Simulation summary

At the DFT (PBEsol) level, Cd3 Pb1 S4 (space group Cc, #9) shows a volume of the conventional unit cell of 819.2 Å³ and a number of formula units Z of 4.